{"formula": "VCo₃Pd₂", "sg": "C2/m", "xc": "GGA-PBEsol", "net magnetic moment [μB per formula unit]": 4.10}
{"formula": "ScHf₄In₅", "sg": "P4/mmm", "xc": "r²SCAN", "total spin moment [μB/formula unit]": 0.58}
{"formula": "LaOsIrP", "sg": "P4/nmm", "xc": "r²SCAN", "magnetic moment [μB/formula unit]": 0.00}
{"formula": "Cs8Sn7MoI8O48", "sg": "C2", "xc": "r²SCAN", "magnetic moment [μB/formula unit]": 0.00}
{"formula": "northupite (Na₃Mg(CO₃)₂Cl)", "xc": "r²SCAN", "total magnetic moment per formula unit [μB]": 0.00}
{"formula": "Co4Pt5In", "sg": "P4/mmm", "xc": "GGA-PBEsol", "remark": "another spin order may be lower", "magnetic moment [μB per formula unit]": 9.20}
{"formula": "Ga3AlO6", "sg": "P21/m", "xc": "HSE", "total spin moment per formula unit [μB]": 0.00}
{"formula": "LiVSi₂O₆ pyroxene", "xc": "r²SCAN+U+rVV10", "magnetic moment per formula unit [μB]": 0.00}